Calculated properties

Al6PAs5 in R3 by GFN1-xTB (tight binding) → Voigt–Reuss–Hill shear modulus 29.75 GPa, modulus of elasticity (Hill average) 77.80 GPa, elastic stiffness constant C11 109.8 GPa, elastic stiffness constant C12 52.43 GPa, elastic stiffness constant C13 36.78 GPa, elastic stiffness constant C33 136.0 GPa
Ba3O2S in P-3m1 by MACE-MPA-0 (machine-learned potential) → Voigt–Reuss–Hill shear modulus 25.47 GPa, modulus of elasticity (Hill average) 65.47 GPa, elastic stiffness constant C11 81.20 GPa, elastic stiffness constant C12 38.05 GPa, elastic stiffness constant C13 33.05 GPa, elastic stiffness constant C33 86.78 GPa
NbVMo4 in Cmmm by SevenNet-l3i5 (machine-learned potential) → Voigt–Reuss–Hill shear modulus 43.22 GPa, modulus of elasticity (Hill average) 122.0 GPa, VRH Poisson's ratio 0.412, polycrystalline longitudinal sound velocity 5.597 km s⁻¹, polycrystalline shear wave velocity 2.168 km s⁻¹, Debye characteristic temperature from elastic data 291.2 K
Sr2AuO2Br in R-3m by PET-OMAD-S (machine-learned potential) → Voigt–Reuss–Hill shear modulus 16.97 GPa, modulus of elasticity (Hill average) 45.78 GPa, elastic stiffness constant C11 81.03 GPa, elastic stiffness constant C12 43.97 GPa, elastic stiffness constant C13 30.68 GPa, elastic stiffness constant C33 82.06 GPa
TlCuF3 in Pm-3m by GGA-PBEsol (remark: doubtful) → Voigt–Reuss–Hill shear modulus 28.98 GPa, modulus of elasticity (Hill average) 78.37 GPa, elastic stiffness constant C11 119.7 GPa, elastic stiffness constant C12 72.79 GPa, elastic stiffness constant C44 33.38 GPa, VRH Poisson's ratio 0.352
CuGaSTe in I212121 by r²SCAN → Voigt–Reuss–Hill shear modulus 31.43 GPa, modulus of elasticity (Hill average) 81.54 GPa, VRH Poisson's ratio 0.297, polycrystalline longitudinal sound velocity 4.513 km s⁻¹, polycrystalline shear wave velocity 2.425 km s⁻¹
MgLa3Ce3Sn in P-4m2 by PET-OMat-S (machine-learned potential) → Voigt–Reuss–Hill shear modulus 18.79 GPa, modulus of elasticity (Hill average) 47.33 GPa, highest zone-center phonon frequency of the computed cell 197.6 cm⁻¹, VRH Poisson's ratio 0.260, polycrystalline longitudinal sound velocity 2.945 km s⁻¹, polycrystalline shear wave velocity 1.678 km s⁻¹
MoWAg2CuAl3 in Pm, 2 + 2 superlattice by PET-MAD-S 1.6 (machine-learned potential) → Voigt–Reuss–Hill shear modulus 56.43 GPa, modulus of elasticity (Hill average) 151.3 GPa, VRH Poisson's ratio 0.341, polycrystalline longitudinal sound velocity 5.162 km s⁻¹, polycrystalline shear wave velocity 2.535 km s⁻¹, Debye characteristic temperature from elastic data 342.7 K
Rh7Zn in Fm-3m by PET-OMat-S (machine-learned potential) → Voigt–Reuss–Hill shear modulus 119.2 GPa, modulus of elasticity (Hill average) 304.3 GPa, elastic stiffness constant C11 334.5 GPa, elastic stiffness constant C12 172.9 GPa, elastic stiffness constant C44 154.7 GPa, VRH Poisson's ratio 0.276
InAl2As3 in Imm2 by PET-OMAD-S (machine-learned potential) → Voigt–Reuss–Hill shear modulus 30.71 GPa, modulus of elasticity (Hill average) 79.10 GPa, VRH Poisson's ratio 0.288, empirically estimated Vickers hardness 4.638 GPa, polycrystalline longitudinal sound velocity 4.815 km s⁻¹, polycrystalline shear wave velocity 2.629 km s⁻¹
IrNTe in P21/c by PET-MAD-S 1.6 (machine-learned potential) → Voigt–Reuss–Hill shear modulus 101.1 GPa, modulus of elasticity (Hill average) 255.1 GPa, VRH Poisson's ratio 0.261, polycrystalline longitudinal sound velocity 5.152 km s⁻¹, polycrystalline shear wave velocity 2.929 km s⁻¹, Debye characteristic temperature from elastic data 387.4 K
AgZn2InS4 in I-42m by SevenNet-0 (machine-learned potential) → Voigt–Reuss–Hill shear modulus 20.54 GPa, modulus of elasticity (Hill average) 55.28 GPa, elastic stiffness constant C11 74.87 GPa, elastic stiffness constant C12 50.30 GPa, elastic stiffness constant C13 51.52 GPa, elastic stiffness constant C33 81.94 GPa
PAt3 in R-3, on the lattice of AsAt3 by r²SCAN+D3(BJ) → Voigt–Reuss–Hill shear modulus 7.49 GPa, modulus of elasticity (Hill average) 17.54 GPa, elastic stiffness constant C11 21.11 GPa, elastic stiffness constant C12 3.93 GPa, elastic stiffness constant C13 4.13 GPa
LuCoBN in P4/nmm by MACE-MPA-0 (machine-learned potential) → Voigt–Reuss–Hill shear modulus 110.8 GPa, modulus of elasticity (Hill average) 283.6 GPa, elastic stiffness constant C11 309.5 GPa, elastic stiffness constant C12 147.7 GPa, elastic stiffness constant C13 155.8 GPa, elastic stiffness constant C33 410.1 GPa
ordered Hg0.75Zn0.25Se0.5Te0.5 in P3m1 by MACE-MPA-0+D3(BJ) (machine-learned potential) → Voigt–Reuss–Hill shear modulus 12.39 GPa, modulus of elasticity (Hill average) 33.95 GPa, elastic stiffness constant C11 60.17 GPa, elastic stiffness constant C12 38.21 GPa, elastic stiffness constant C13 30.50 GPa, elastic stiffness constant C33 74.90 GPa
InScTi2Ag2 in I4mm by SevenNet-0 (machine-learned potential) → Voigt–Reuss–Hill shear modulus 17.74 GPa, modulus of elasticity (Hill average) 49.93 GPa, highest zone-center phonon frequency of the computed cell 234.0 cm⁻¹, VRH Poisson's ratio 0.407, polycrystalline longitudinal sound velocity 4.104 km s⁻¹, polycrystalline shear wave velocity 1.623 km s⁻¹
IrAgCu3 in Cm by PET-OMAD-S (machine-learned potential) → Voigt–Reuss–Hill shear modulus 66.98 GPa, modulus of elasticity (Hill average) 178.1 GPa, VRH Poisson's ratio 0.330, polycrystalline longitudinal sound velocity 4.610 km s⁻¹, polycrystalline shear wave velocity 2.324 km s⁻¹, Debye characteristic temperature from elastic data 328.8 K
Bi4As2Se3O in Cm by MACE-MPA-0 (machine-learned potential) → Voigt–Reuss–Hill shear modulus 12.18 GPa, modulus of elasticity (Hill average) 32.11 GPa, VRH Poisson's ratio 0.318, polycrystalline longitudinal sound velocity 2.489 km s⁻¹, polycrystalline shear wave velocity 1.285 km s⁻¹, Debye characteristic temperature from elastic data 141.2 K
CrFe4Rh in F-43m by GGA-PBEsol (remark: doubtful) → Voigt–Reuss–Hill shear modulus 129.1 GPa, modulus of elasticity (Hill average) 319.3 GPa, elastic stiffness constant C11 344.9 GPa, elastic stiffness constant C12 130.6 GPa, elastic stiffness constant C44 146.3 GPa, VRH Poisson's ratio 0.236
Cs2RbInF4 in P2/m by PET-MAD-S 1.6+D3(BJ) (machine-learned potential) → Voigt–Reuss–Hill shear modulus 11.78 GPa, modulus of elasticity (Hill average) 31.42 GPa, VRH Poisson's ratio 0.333, polycrystalline longitudinal sound velocity 3.160 km s⁻¹, polycrystalline shear wave velocity 1.580 km s⁻¹, Debye characteristic temperature from elastic data 183.3 K